Calculated properties

Calculations on the tantalum tungsten boride Ta2WB2 (P4/mbm, tetragonal) with r²SCAN yield a single-crystal elastic constant C11 of 626 GPa, a single-crystal elastic constant C12 of 128 GPa, a single-crystal elastic constant C13 of 175 GPa, a single-crystal elastic constant C33 of 548 GPa, a single-crystal elastic constant C44 of 242 GPa and a single-crystal elastic constant C66 of 200 GPa. Calculations on the lanthanum ruthenium silicide LaRuSi (P4/nmm, tetragonal) with r²SCAN yield a ΔHf of -0.8 eV atom⁻¹. With r²SCAN, we obtain for Sr3Cu11 intermetallic (Immm, orthorhombic) a reflectivity (450 nm) of 53 %, a reflectivity (550 nm) of 59 %, a reflectivity (633 nm) of 63 % and a reflectivity (650 nm) of 64 %. Calculations on La2Cu3Al5 (Ibam) with r²SCAN yield a Drude plasma frequency of 3.99 eV, a vF,rms of 5.09 ×10⁵ m/s, a ρ0 × λ of 16.9 ×10⁻¹⁶ Ω m², a lowest plasma frequency ωp of 3.85 eV, a maximum plasma frequency of 4.23 eV and a resistivity × MFP along the best axis of 16.3 ×10⁻¹⁶ Ω m². With r²SCAN, we obtain for the calcium hafnium niobium nitride Ca3HfNb3N8 (R-3m, rhombohedral) a hyperbolic spectral bandwidth Δ(ħω) of 0.00 eV and a mean imaginary dielectric constant ε₂ due to interband transitions at wavelengths of 800 to 2500 nm of 1.3. Calculations on the (021) surface plane of cesium uranium vanadium oxide CsUVO6 (P21/c, monoclinic) (terminated by O (out of CsUV2O9) over CsUV2O8 (out of CsUV2O9) and O, from the bulk band edges) with r²SCAN yield an E_vac − E_CBM of 4.3 eV. With r2SCAN+rVV10, we obtain for BaCaZnBi2 intermetallic (Cmc21, orthorhombic) (600 K) a median mean free path Λ of thermal energy carriers of 9.3 nm, a median group velocity vg of the heat carriers of 1.5 km/s and a median phonon scattering time for heat-carrying modes of 5.9 ps. Calculations on CsK(H6TeO6)(SO4) (P21/c, monoclinic) with r²SCAN yield a number of electrons in occupied 5p states per Cs atom of 6.0, a DOS-weighted average of E − E_VBM over occupied Cs 5p states of -5.51 eV, a number of electrons in occupied 3p states per K atom of 6.0, a DOS-weighted average of E − E_VBM over occupied K 3p states of -10.79 eV, a number of electrons in occupied 1s states per H atom of 0.3 and a DOS-weighted average of E − E_VBM over occupied H 1s states of -6.31 eV.